HSE run on CuZr6As2(10-10) (space group P-62m), 19.2 Å film finished: near-Fermi-level density of states (DOS, window half-width ≈ 0.2 eV) = 0.663 states/eV per atom